First-principles data

Formula; Symmetry; Method; Remark; Result
HfTi5C5; C2/m; DFT-r2SCAN; -; "unit cell volume 254.5 Å³; number of atoms in the cell 22; volume per atom 11.57 Å³"
Pb₂AcNaS₄; No. 67; DFT-r2SCAN; -; "unit cell volume 860.2 Å³; number of atoms in the cell 32; volume per atom 26.88 Å³"
Zn₂PtPd₂O₈; No. 12; MACE-MPA-0 (machine-learned potential); -; "unit cell volume 309.8 Å³; number of formula units Z 2"
SnAlLiSe₄; No. 82; r2SCAN+rVV10; -; "unit cell volume (Z = 2) 364.0 Å³; volume per atom 26.00 Å³"
Hf4SnS6Se4; P3m1; BEEF-vdW; -; "unit cell volume 387.7 Å³; number of atoms in the cell 15; volume per atom 25.85 Å³"
W₇Ta; No. 139; HISS+SOC; -; "unit cell volume (16 atoms) 256.5 Å³; volume per atom 16.03 Å³"
WMoHf₂O₁₀; No. 8; DFT-PBE; -; unit cell volume (28 atoms) 391.7 Å³
Cd₅BeTe₆; No. 156; DFT-PBEsol; -; "unit cell volume 387.1 Å³; number of formula units Z 1"
CuPt-ordered GaInSb₂; No. 160; DFT-r2SCAN; -; "unit cell volume (hexagonal axes) 384.7 Å³; number of formula units Z 3"
Co₂Mo₄Nb₅Ti; No. 107; DFT-HSE06; -; unit cell volume (Z = 2) 373.4 Å³
Mg₄TeSe₃; No. 164; r2SCAN+rVV10; -; "unit cell volume 173.9 Å³; number of formula units Z 1; volume per atom 21.74 Å³"
LiNbO3-type lithium tantalate; -; PET-OMAD-S (machine-learned potential); -; unit cell volume (hexagonal axes, 30 atoms) 314.7 Å³
ReCaO₃; No. 63; DFT-r2SCAN; -; unit cell volume (Z = 8) 552.0 Å³
CuYCsSe₃; No. 63; r2SCAN+rVV10; -; unit cell volume (Z = 4) 687.1 Å³
AlInAs₂; No. 156; SCAN; -; "unit cell volume 101.4 Å³; number of formula units Z 1"
AlZr₂; No. 38; DFT-HSE06; -; unit cell volume (Z = 4) 253.5 Å³
CsBa₂Ta₂O₉B; No. 26; DFT-r2SCAN; -; unit cell volume (30 atoms) 477.0 Å³
LuScS3; R3c; r2SCAN+rVV10; -; "unit cell volume (hexagonal axes) 664.5 Å³; number of formula units Z 6"
PtAlMn₂; No. 123; LAK; not the ground state; unit cell volume (Z = 1) 59.96 Å³
thallium bismuth sulfide; No. 166; DFT-r2SCAN; -; "unit cell volume (hexagonal axes) 327.6 Å³; number of atoms in the cell 12"
C₈H₁₀P₂; No. 14; rVV10; doubtful: two programs disagree under rVV10; unit cell volume (40 atoms) 430.3 Å³
ZnO2; Pa-3; DFT-r2SCAN; -; unit cell volume (Z = 4) 115.7 Å³
Cs₂NaBF₆; No. 7; DFT-r2SCAN; -; "unit cell volume 346.4 Å³; number of atoms in the cell 20"
PtRhRe; No. 62; DFT (LDA); -; unit cell volume (12 atoms) 167.2 Å³